Computed values

crystal & symmetry & theory & result \\
\hline
YFe$_2$B & P6$_2$22 & DFT-PBE & volume of the conventional unit cell 166.2 Å³; number of atoms in the cell 12 \\
Zn3CdTe4 & Amm2 & bond-order (force field) & volume of the conventional unit cell 496.5 Å³; number of formula units Z 2 \\
Ta$_6$AlSb & Pm-3 & DFT-PBEsol & volume of the conventional unit cell 142.1 Å³; number of atoms in the cell 8 \\
SrPdO$_3$ & Cmcm & DFT (r2SCAN) & volume of the conventional unit cell 246.4 Å³; number of formula units Z 4; volume per atom 12.32 Å³ \\
Sc$_4$Ag$_4$Al$_3$Ga & Imm2 & hybrid DFT (HSE06) & volume of the conventional unit cell 453.5 Å³; number of formula units Z 2 \\
Cd$_5$InSb$_2$As$_3$ & Cc & HSE06+D3 & volume of the conventional unit cell (Z = 4) 1092 Å³; volume per atom 24.82 Å³ \\
Ti3CSb & Cmcm & DFT (r2SCAN) & volume of the conventional unit cell 305.8 Å³; number of formula units Z 4 \\
Ag$_5$Al$_3$ & R3m & DFT-PBEsol & volume of the conventional unit cell (hexagonal axes, 24 atoms) 391.9 Å³ \\